Calculated properties

Crystal; Space group; Method; Modulus of rigidity [GPa]; Young's modulus (Y) [GPa]; Transverse contraction ratio; Mass density [g/cc]; K [GPa]; A^U
WNb3Se8; Cm, #8; r²SCAN+rVV10; 29.5; 73.2; 0.24; 6.93; 36.7; 4.0